Computed values

Ni3In2Se2 shandite (compare: mixture) was studied in RPBE against the same mixture, where its ΔE_RPBE vs. competing-phase mixture equals 35 meV atom⁻¹.
SrBi (P63/mmc) (compare: mixture) was studied in RPBE against the same mixture, where its ΔE_RPBE vs. competing-phase mixture equals -6 meV atom⁻¹.
Li4ZnF6 (C2) (compare: mixture) was studied in RPBE against the same mixture, where its ΔE_RPBE vs. competing-phase mixture equals 9 meV atom⁻¹.
Li3DyS3 (Pm) (compare: mixture) was studied in RPBE against the same mixture relaxed again, where its ΔE_RPBE vs. competing-phase mixture equals 21 meV atom⁻¹.
LaRh3B2 (P6/mmm) (compare: mixture) was studied in RPBE against the same mixture, where its ΔE_RPBE vs. competing-phase mixture equals 21 meV atom⁻¹.
Within RPBE against the same mixture, YCu2In (P63/mmc) (compare: mixture) is found to have a ΔE_RPBE vs. competing-phase mixture of 29 meV atom⁻¹.
Within RPBE against the same mixture, Zr8P7 (Fm-3m) (compare: mixture) is found to have a ΔE_RPBE vs. competing-phase mixture of 84 meV atom⁻¹.